Computed values

| Crystal | Space group | Method | net spin moment [μB per atom] |
|---|---|---|---|
| VRhIrGa | I-4m2, No. 119 | r2SCAN | 0.12 |